K2HgO2(110) on top of La2O2Se(0001) was studied in r2SCAN+rVV10, where its separation work equals 0.600 J/m², its shortest film–substrate distance equals 2.52 Å and its interfacial dipole shift equals -1.24 eV.